HSEsol+SOC run on Nb2Al (I4/mmm) finished: cell volume (6 atoms) = 102.0 Å³
DFT (r2SCAN) run on BaS3 (No. 113) finished: cell volume (8 atoms) = 201.5 Å³
SevenNet-0 (machine-learned potential) run on Sr2TiNbO6 (No. 123) finished: cell volume = 130.2 Å³, number of atoms in the cell = 10, volume per atom = 13.02 Å³
DFT (PBEsol) run on IrRu3 (Cmmm) finished: cell volume (8 atoms) = 108.2 Å³